Compound, Space group, Method, Remark, Result
Sc5Pt2Au3Sn3Sb2, Imm2, hybrid DFT (HSE06), -, magnetic moment 0.00 μB/formula unit
AgBa2Fe2N3, Cc, DFT (r2SCAN), -, magnetic moment 0.00 μB per formula unit
rhombohedral LaFeO3, -, HISS, other calculations of this phase find no net moment, magnetic moment 5.0 μB/formula unit
BaAuGa, P213, DFT (r2SCAN), -, magnetic moment per formula unit 0.00 μB
FeCuCo2Mn2Ni2, P4mm, DFT (r2SCAN), another spin order may be lower, total magnetic moment 14.58 μB per formula unit
CdTl2SnPo4, I-42m, r²SCAN+rVV10, -, total spin moment 0.00 μB per formula unit
L12 Fe3Ga, Pm-3m, DFT (PBEsol), -, magnetic moment per formula unit 6.95 μB
Sr2Co3O5, Immm, DFT (PBEsol), another spin order may be lower, magnetic moment 7.05 μB/formula unit
Y3PdH5, Pmmm, DFT (r2SCAN), -, net moment 0.00 μB/formula unit
TiNbO4, I-4m2, DFT-LDA, -, net magnetic moment 0.19 μB per formula unit
Hf9Zr12N22, R-3m, DFT (r2SCAN), -, total spin moment per formula unit 0.00 μB
Heusler MnNi2Sb, Fm-3m, DFT (r2SCAN), -, total spin moment 4.21 μB per formula unit